With DFT (r2SCAN), we obtain for Sc$_{3}$GaN$_{4}$ (space group Pmn2$_{1}$, orthorhombic) a unit cell volume (80 atoms) of 914.4 Å³.
With DFT (PBEsol), we obtain for TiIrAgCu (space group F$\bar{4}$3m, cubic) a cell volume V of 229.1 Å³ and a number of atoms in the cell of 16.
Calculations on 2H-ZnS with rVV10 yield a cell volume V of 81.36 Å³ and a number of atoms in the cell of 4.
With MS-PBEl, we obtain for Au$_{3}$Al$_{5}$ (space group Pmmm, orthorhombic) a cell volume (8 atoms) of 129.7 Å³.